Simulation summary

Compound; Symmetry; Theory; Result
Hf4InSnB2; P-6m2; r2SCAN; "cell volume 150.5 Å³; number of atoms in the cell 8"
LuCu2ScS4; P2/m; HSEsol; "cell volume 149.4 Å³; number of formula units Z 1; volume per atom 18.67 Å³"
magnesium tin zinc selenide (Mg₂SnZnSe₄); C2/m; WC; cell volume (Z = 2) 350.4 Å³
CdN₂Si; P6̄m2; PBEsol; cell volume (Z = 1) 50.77 Å³
AsHgSbSn₃; P2₁/m; r²SCAN+D3(BJ)-ATM; cell volume (Z = 2) 317.5 Å³
AsGaO₄; I4̄; r2SCAN; "cell volume 194.2 Å³; number of formula units Z 2"
indium gallium aluminum nitride (InGa₄AlN₆); P3m1; PBEsol; cell volume (Z = 1) 142.4 Å³
scandium bismuth phosphide (Sc₆BiP₄); Cmcm; r2SCAN; "cell volume 914.3 Å³; number of atoms in the cell 44"
Ge₂Os₃Sc₃Si; P6̄2m; LDA; cell volume (9 atoms) 136.1 Å³
scandium lead antimonide (Sc₂PbSb); R3̄m; LDA; "cell volume (hexagonal axes) 291.5 Å³; number of formula units Z 3"
technetium phosphide (TcP₃); Pnma; PBEsol; cell volume (Z = 4) 241.4 Å³
Ag2ZnAsS4; I-42m; PET-OMAD-S (machine-learned potential); cell volume (16 atoms) 343.8 Å³
LiO₃P; C2/c; HSE06; cell volume (Z = 8) 450.8 Å³
Ag₂Al₂STe₃; C2; HSE06+D3; "cell volume 427.8 Å³; number of formula units Z 2"
Ru₃Sn₇ intermetallic; Im3̄m; vdW-DF3-opt2; "cell volume 834.0 Å³; number of atoms in the cell 40; volume per atom 20.85 Å³"
CaO₄₈Sr₁₅Ta₈Y₈; I4̄; r2SCAN; "cell volume 2254 Å³; number of formula units Z 2"
Ba3Sc2H2O5; I4/mmm; r²SCAN+rVV10; cell volume (Z = 2) 385.0 Å³
NdAlBi₂ intermetallic; I4/mcm; r²SCAN+rVV10; "cell volume 452.8 Å³; number of formula units Z 4; volume per atom 28.30 Å³"
As₂S₂Te; R3m; optB88-vdW; "cell volume (hexagonal axes, 15 atoms) 359.2 Å³; volume per atom 23.95 Å³"
barium tungsten phosphide (Ba₁₅WP₄₈); P1; r²SCAN+rVV10; cell volume (64 atoms) 1585 Å³
titanium nickel silicide (TiNiSi₄); R3̄m; PET-OMat-S (machine-learned potential); cell volume (hexagonal axes, 18 atoms) 267.2 Å³
BaSrZrTiO6; Pmmm; PBE; "cell volume 137.2 Å³; number of formula units Z 1"
magnesium vanadium oxide (MgV₂O₆); Amm2; PBE+U; "cell volume 277.6 Å³; number of formula units Z 2"
Na₃SiO₃(OH)·H₂O; P2₁/c; r2SCAN; "cell volume 497.8 Å³; number of formula units Z 4"